[r2SCAN] Hf2CuGe [P2_1/m, monoclinic]: wavelength (dip in reflectance) = 430 nm, reflectance (dip in reflectance) = 34 %
[r2SCAN] ThRu2GeSi [I4mm]: wavelength (dip in reflectance) = 410 nm, reflectance (dip in reflectance) = 39 %
[r2SCAN] YScZn17 [R3m]: wavelength (dip in reflectance) = 600 nm, reflectance (dip in reflectance) = 57 %
[r2SCAN+rVV10] La5YSe6 [C2/m, monoclinic]: wavelength (dip in reflectance) = 400 nm, reflectance (dip in reflectance) = 7 %
[r2SCAN] Sc3Ni2Zn [P4/mmm]: wavelength (dip in reflectance) = 580 nm, reflectance (dip in reflectance) = 33 %
[r2SCAN] ZnAl [P4/nmm, tetragonal]: wavelength (dip in reflectance) = 650 nm, reflectance (dip in reflectance) = 74 %
[r2SCAN] Sc5SeS4 [Immm, orthorhombic]: wavelength (dip in reflectance) = 410 nm, reflectance (dip in reflectance) = 2 %
[r2SCAN] Ba2Cu3 [R-3m, rhombohedral]: wavelength (dip in reflectance) = 520 nm, reflectance (dip in reflectance) = 37 %
[r2SCAN] 211 MAX phase Zr2AlC: wavelength (dip in reflectance) = 530 nm, reflectance (dip in reflectance) = 39 %
[r2SCAN] LaPd2Ag [Pmmn, orthorhombic]: wavelength (dip in reflectance) = 470 nm, reflectance (dip in reflectance) = 42 %
[r2SCAN] SrLaAu3 [Cmcm, orthorhombic]: wavelength (dip in reflectance) = 550 nm, reflectance (dip in reflectance) = 44 %
[r2SCAN] Sc2AuSi3 [Fmmm]: wavelength (dip in reflectance) = 400 nm, reflectance (dip in reflectance) = 46 %
[r2SCAN] C15 LaRh2: wavelength (dip in reflectance) = 480 nm, reflectance (dip in reflectance) = 50 %
[r2SCAN+rVV10] Ti3Te2 [I4/mmm, tetragonal]: wavelength (dip in reflectance) = 500 nm, reflectance (dip in reflectance) = 38 %
[r2SCAN] MgPt15Zn4 [P4/mmm]: wavelength (dip in reflectance) = 630 nm, reflectance (dip in reflectance) = 62 %
[r2SCAN] Hf3TaRh2 [P4/mmm, tetragonal]: wavelength (dip in reflectance) = 420 nm, reflectance (dip in reflectance) = 41 %
[r2SCAN] ScZr3Rh12 [P4/mmm, tetragonal]: wavelength (dip in reflectance) = 520 nm, reflectance (dip in reflectance) = 47 %
[r2SCAN] Zr4NbNi5Sn5 [R3m, rhombohedral]: wavelength (dip in reflectance) = 480 nm, reflectance (dip in reflectance) = 48 %
[r2SCAN] Pd2In2Sn [Pmmn]: wavelength (dip in reflectance) = 500 nm, reflectance (dip in reflectance) = 60 %
[r2SCAN+rVV10] CaLa2CBi [P4/mmm, tetragonal]: wavelength (dip in reflectance) = 720 nm, reflectance (dip in reflectance) = 28 %
[r2SCAN] Heusler Cu2HfAl [Fm-3m]: wavelength (dip in reflectance) = 440 nm, reflectance (dip in reflectance) = 34 %
[r2SCAN+U] BaW16O42(P2O7)2 [C2/m, monoclinic]: wavelength (dip in reflectance) = 560 nm, reflectance (dip in reflectance) = 4 %
[r2SCAN+rVV10] Ba2ScPd3Sb4 [P-4m2, tetragonal]: wavelength (dip in reflectance) = 630 nm, reflectance (dip in reflectance) = 36 %